Simulation summary

H at an interstitial site (H_i) in ZnInPS [R3m] was studied in HSE06, where its (+/-) CTL above the VBM equals 1.21 eV and its (+/-) CTL below the CBM equals 0.48 eV.
A N dopant on an O site (NO) in ScGeSbO6 [P42nm] (site 4c at 0.18 0.18 0.49) was studied in DD-RSH-CAM, where its (+/0) CTL above the VBM equals 0.47 eV, its (+/0) CTL below the CBM equals 4.63 eV, its (0/-) CTL above the VBM equals 3.24 eV and its (0/-) CTL below the CBM equals 1.87 eV.